Simulation summary

Ba2RhNbO6 (Fm-3m)
functional: PET-MAD-S 1.6 (machine-learned potential)
conventional cell volume (Z = 4): 531.1 Å³
volume per atom: 13.28 Å³

CsLi3Sr4Cl12 (Im-3)
functional: r²SCAN+rVV10
conventional cell volume: 1132 Å³
number of formula units Z: 2
volume per atom: 28.30 Å³

trigonal Se (P3_221)
functional: r²SCAN+D4
unit-cell volume: 82.56 Å³
number of atoms in the cell: 3

Zr3CoZn (Cmcm)
functional: DFT (r2SCAN)
cell volume: 375.2 Å³
number of atoms in the cell: 20

Y2SnSe4 (C2/m)
functional: PET-OMAD-S (machine-learned potential)
volume of the conventional unit cell (14 atoms): 401.9 Å³

NaMo3Te3 (P6_3/m)
functional: r²SCAN+rVV10
unit cell volume (Z = 2): 340.9 Å³

CSi3 (P3m1)
functional: DFT-PBEsol
conventional cell volume (12 atoms): 174.6 Å³
volume per atom: 14.55 Å³

Mn2Fe3Co (P4/nmm)
functional: DFT (r2SCAN)
volume of the unit cell (Z = 2): 148.3 Å³

Ba3V4O13 (C2/c)
functional: PBE0
unit cell volume: 1370 Å³
number of formula units Z: 4
volume per atom: 17.12 Å³

RbHS (P2_1/m)
functional: TPSS
volume of the conventional unit cell (Z = 2): 168.1 Å³

half-Heusler LuPtBi (F-43m)
functional: MACE-MPA-0 (machine-learned potential)
unit cell volume (12 atoms): 292.9 Å³

KZnAs (P-6m2)
functional: DFT-PBE
unit-cell volume (3 atoms): 82.35 Å³

Hf4Ni4Si5Ge3 (Cm)
functional: PET-OMat-S (machine-learned potential)
unit cell volume (32 atoms): 481.8 Å³

Cd3Zn3S5Se (Cm)
functional: DFT-PBEsol
volume of the unit cell (Z = 2): 539.5 Å³

Ru2Co3Al5 (P4/mmm)
functional: PET-OMat-S (machine-learned potential)
unit cell volume (Z = 1): 124.5 Å³
volume per atom: 12.45 Å³

Co2V2Se3S3 (Pm)
functional: DFT (r2SCAN)
unit cell volume: 163.3 Å³
number of formula units Z: 1
volume per atom: 16.33 Å³